Simulation summary

[r²SCAN+U shifted to the HSE06 gap] Co₆OF₁₁ (C2): index of refraction at 589 nm for light polarized 25° from the c-axis = 1.60, 589 nm refractive index along an indicatrix axis inclined at 46° to a = 1.67, real part of the refractive index for E ∥ b at 589 nm = 1.96
[r²SCAN+rVV10 shifted to the HSE06 gap] Tl₂BiSbTe₄ (P2/m): zero-frequency electronic refractive index = 5.12, high-frequency dielectric constant = 26.2, real part of the complex refractive index at 589 nm = 6.95, double refraction at long wavelengths = 0.050, birefringence at 589 nm = 0.261, threshold energy for direct absorption of 1 per micrometer = 0.90 eV
[HSE06] Ti₂AgAu (P2/m), SL with (m, n) = (2, 2): cell volume per atom = 17.1 Å3/atom
[PBEsol] ordered Ga₀.₇₅Al₀.₂₅As₀.₇₅Sb₀.₂₅ (R3m), [0001]–[11̄00] shear strain: +2.4%: minimum optical phonon frequency ω_min at the Γ point (imaginary modes negative) = 40.09 cm⁻¹
[r²SCAN+rVV10] LaPS₄ (P2₁/m): B0 = 24 GPa
[GLLB-SC] C₈H₆ClN (P1̄): electron effective mass m* = 4.65 mₑ
[HISS] ordered Cd₀.₅Hg₀.₂₅Zn₀.₂₅S₀.₂₅Te₀.₇₅ (Amm2): theoretical VBM–CBM gap = 0.92 eV
[r²SCAN] LaYO₃ (Ibca): La a-axis RMS displacement at 298 K = 0.071 Å, √⟨u_b²⟩ of La at 298 K = 0.070 Å, root-mean-square displacement of lanthanum along the c axis at 298 K = 0.073 Å, Y a-axis RMS displacement at 298 K = 0.068 Å, √⟨u_b²⟩ of Y at 298 K = 0.068 Å, root-mean-square displacement of yttrium along the c axis at 298 K = 0.065 Å